Calculated properties

Task: estimate the r2SCAN with HSE06 band edges result for an YPt$_{2}$/CdTe(001) Schottky junction (remark: this method failed its lab check).
Answer: n-type Schottky barrier 0.04 eV and p-type Schottky barrier 1.20 eV

Q: What does r2SCAN+SOC give for orthorhombic CuMnVO$_{4}$ (Cmcm, #63)?
A: The magneto-crystalline anisotropy energy E$_{MCA}$ is 0.031 meV per magnetic atom.

Task: estimate the r2SCAN+rVV10 result for monoclinic BaPdAuBi$_{2}$ (P2$_{1}$/m, #11).
Answer: Bader volume averaged over Ba sites 27.4 Å3, Bader volume averaged over Pd sites 23.9 Å3, Bader volume averaged over Au sites 26.2 Å3 and Bader volume averaged over Bi sites 28.8 Å3

Task: estimate the r2SCAN+rVV10 result for Sb2OTe2 (C2/m).
Answer: Bader volume averaged over Sb sites 24.4 Å3, Bader volume averaged over O sites 14.3 Å3 and Bader volume averaged over Te sites 37.7 Å3